{"formula": "LaGa2Bi", "sg": "P4/mmm", "xc": "r2SCAN+rVV10", "Ga 4p electron count per atom (filled states)": 1.7, "band center ε_4p − EF of occupied Ga states [eV]": -2.51, "Bi 6s electron count per atom (filled states)": 1.6, "band center ε_6s − EF of occupied Bi states [eV]": -10.97, "Bi 6p electron count per atom (filled states)": 3.0, "band center ε_6p − EF of occupied Bi states [eV]": -2.83}
{"formula": "B2 caesium auride", "xc": "DFT-r2SCAN", "specific heat at constant volume at 298 K [J/(g K)]": 0.151}
{"formula": "F9In3V2", "sg": "R-3c", "xc": "r2SCAN+U", "mean atomic spin moment of vanadium including its induced spin density [μB]": 2}
{"formula": "Ag3CoF6", "sg": "P21/c", "xc": "r2SCAN+U", "Curie–Weiss θ [K]": -22}
{"formula": "Ag5PtZn6", "sg": "Immm", "xc": "DFT-r2SCAN", "stiffness coefficient c44 [GPa]": 68.6, "stiffness coefficient c55 [GPa]": 6.2, "stiffness coefficient c66 [GPa]": 61.3}
{"formula": "Ag6IrCl12", "sg": "R-3", "xc": "r2SCAN+rVV10", "DOS(EF) [per eV per atom]": 0.49}
{"formula": "monoclinic SrGa4O7 (100) with a hexagonal Hf (0001) overlayer", "xc": "r2SCAN+rVV10 with HSE06 band edges", "remark": "this method failed a lab check: a barrier's change between two metals on one substrate", "ΦBn [eV]": 0.51, "ΦBp [eV]": 3.87}
{"formula": "NaTlS2", "sg": "R-3m", "xc": "DFT-r2SCAN", "Na RMS displacement per axis at 0 K [Å]": 0.073, "Tl RMS displacement per axis at 0 K [Å]": 0.037, "S RMS displacement per axis at 0 K [Å]": 0.057}
{"formula": "SiTaW", "sg": "P-62m", "xc": "DFT-PBEsol", "volume per atom [Å³/atom]": 15.1}
{"formula": "Cs2HfSe3", "sg": "Cmcm", "xc": "r2SCAN+rVV10", "E_hull [meV atom⁻¹]": 0.0, "cohesive energy [eV/atom]": 4.35, "D_calc [g cm⁻³]": 5.18, "energy of formation including the spin-orbit interaction [eV/atom]": -1.623}
{"formula": "As5Ga", "sg": "Cc", "case": "at p = 6 GPa", "xc": "optB88-vdW", "electronic DOS in a window of about ±0.4 eV centered on the Fermi energy [states/eV per atom]": 0.320}
{"formula": "Al5As3Se3", "sg": "Pmm2", "xc": "r2SCAN+SOC", "valence-band spin splitting [meV]": 0.00, "valence-band spin-splitting constant [eV Å]": 0.05, "conduction-band spin splitting [meV]": 0.00}
{"formula": "cubic HfC (100) grown on cubic CuI (110)", "xc": "r2SCAN+rVV10", "shortest distance across the interface [Å]": 1.91, "interfacial dipole [eV]": -0.712}
{"formula": "Mg3O4Zn", "sg": "P4/mmm", "case": "mobile electrons", "xc": "r2SCAN+SOC", "peak relaxation-time-normalized power factor at 300 K [×10¹⁰ W/(m K² s)]": 2.4, "peak relaxation-time-normalized power factor at 600 K [×10¹⁰ W/(m K² s)]": 6.7, "peak relaxation-time-normalized power factor at 900 K [×10¹⁰ W/(m K² s)]": 12}
{"formula": "MnC4N6 (Mn(dca)2)", "sg": "P42/mnm", "xc": "DFT-r2SCAN", "Vzz(Mn) [×10²¹ V/m²]": 5.53, "ηQ(Mn)": 0.04, "absolute value of eQV_zz/h at the manganese nucleus [MHz]": 44.1, "max. NQR freq. (Mn) [MHz]": 13.2, "Vzz(C) [×10²¹ V/m²]": -2.57, "ηQ(C)": 0.08}
{"formula": "Si2N2O (disilicon dinitride oxide)", "sg": "Cmc21", "case": "shear strain of +3.6% between the [100] and [010] directions", "xc": "TASK", "reciprocal of the direction-averaged inverse hole effective mass [m₀]": 2.125}